Calculated properties

We ran DFT-r2SCAN on RbSbCl2F2 (space group P2_1/m, No. 11) and found that its total spin moment is 0.00 μB/formula unit.